Q: What does r2SCAN+rVV10 give for NiAc2Po6 (#38)?
A: The share of sunlight that a flat surface absorbs is 43 %, the plasmonic quality −ε1/ε2 at 633 nm is 0.04 and the reflectance at 633 nm is 57 %.